Computed values

With PET-OMat-S (machine-learned potential), we obtain for Pb3SSeTe (P3m1) a volume of the unit cell of 184.2 Å³ and a number of formula units Z of 1.

Calculations on Nb2Co2GaBi (I-42d) with DFT-LDA yield a volume of the unit cell of 393.7 Å³, a number of formula units Z of 4 and a volume per atom of 16.41 Å³.

Calculations on FeRh3 (P63/mmc) with r2SCAN meta-GGA yield a cell volume V (Z = 4) of 215.2 Å³ and a volume per atom of 13.45 Å³.

Calculations on Rb2CuP3S9 (P-1) with HSEsol yield a unit cell volume (30 atoms) of 836.1 Å³.

With DFT (PBE), we obtain for mercury(I) oxide (Pn-3m) a unit-cell volume (Z = 2) of 146.3 Å³ and a volume per atom of 24.38 Å³.

Calculations on thallium oxychloride (Pmmn) with r2SCAN+rVV10 yield a unit cell volume (6 atoms) of 125.3 Å³ and a volume per atom of 20.89 Å³.

Calculations on NaAlSn2S6 (Fdd2) with r2SCAN meta-GGA yield a conventional cell volume of 2156 Å³ and a number of formula units Z of 8.

With r2SCAN-L, we obtain for CdSn2Se2Te (P3m1) a volume of the conventional unit cell (Z = 1) of 168.1 Å³.

With DFT (PBEsol), we obtain for SrCaCu2Si2 (P4mm) a volume of the unit cell of 119.7 Å³, a number of formula units Z of 1 and a volume per atom of 19.94 Å³.

With r2SCAN meta-GGA, we obtain for Cu3SbSe4 (Pmm2) a unit-cell volume (Z = 1) of 182.9 Å³.

With r2SCAN+SOC, we obtain for PtAg3 (C2/m) a cell volume (Z = 2) of 132.8 Å³ and a volume per atom of 16.60 Å³.

With r2SCAN meta-GGA, we obtain for Nb2B (P-3m1) a cell volume V of 44.15 Å³ and a number of formula units Z of 1.

With r2SCAN meta-GGA, we obtain for TiRhAl2 (P-6m2) a volume of the unit cell (Z = 1) of 60.95 Å³ and a volume per atom of 15.24 Å³.

Calculations on RhIrAgCu (P3m1) with DFT (PBEsol) yield a cell volume of 55.99 Å³ and a number of atoms in the cell of 4.

Calculations on Zn3Al (Pm-3m) with DFT (PBEsol) yield a volume of the unit cell (4 atoms) of 59.01 Å³.

Calculations on HfZrTiN3 (P-6m2) with r2SCAN meta-GGA yield a volume of the conventional unit cell of 133.0 Å³ and a number of formula units Z of 2.

With r2SCAN meta-GGA, we obtain for Ti4Al3Si4Ge (C2) a volume of the unit cell of 363.2 Å³ and a number of formula units Z of 2.

With r2SCAN meta-GGA, we obtain for Li7Ti2Ag6 (I4/mmm) a volume of the unit cell (Z = 2) of 494.1 Å³.

Calculations on Tm2Si2O7 (C2/m) with DFT (PBE) yield a cell volume (22 atoms) of 284.2 Å³.

Calculations on SnGe5C2 (Cmm2) with HSE03 yield a unit cell volume of 289.5 Å³, a number of formula units Z of 2 and a volume per atom of 18.10 Å³.

Calculations on Ni2AgAl3 (P4/mmm) with DFT-LDA yield a unit cell volume of 76.35 Å³ and a number of formula units Z of 1.

Calculations on SrAl2ZrO6 (I-42m) with DFT (PBEsol) yield a unit-cell volume of 202.2 Å³ and a number of atoms in the cell of 20.

Calculations on TaPO5 (P4/nmm) with PET-MAD-S 1.6 (machine-learned potential) yield a unit cell volume (Z = 2) of 166.2 Å³.

Calculations on HfZrTa2NbC5 (Imm2) with DFT (PBEsol) yield a volume of the unit cell (20 atoms) of 230.3 Å³.

Calculations on LaSbRu2O6 (R32) with DFT (PBEsol) yield a unit cell volume (hexagonal axes, Z = 3) of 354.7 Å³.

Calculations on CaGeCl4 (P4/nmm) with rev-vdW-DF2 yield a cell volume of 287.9 Å³, a number of atoms in the cell of 12 and a volume per atom of 23.99 Å³.

Calculations on Cd3Zn3Se3TeS2 (Cm) with DFT (PBEsol) yield a volume of the unit cell (24 atoms) of 594.2 Å³.

Calculations on Er4Mg3Mo (I4/mmm) with r2SCAN meta-GGA yield a unit cell volume (32 atoms) of 796.5 Å³.

With r2SCAN meta-GGA, we obtain for ordered Sn0.5Si0.5O2 (Cmmm) a volume of the unit cell of 118.2 Å³ and a number of atoms in the cell of 12.

Calculations on Ag4Cd2SiGeS8 (Pm) with r2SCAN meta-GGA yield a unit cell volume of 361.5 Å³ and a number of formula units Z of 1.

Calculations on cesium triborate (P41) with r2SCAN meta-GGA yield a volume of the conventional unit cell (36 atoms) of 552.2 Å³ and a volume per atom of 15.34 Å³.

With PET-MAD-S 1.6 (machine-learned potential), we obtain for silver antimony sulfide (R-3) a cell volume V (hexagonal axes, Z = 18) of 1692 Å³.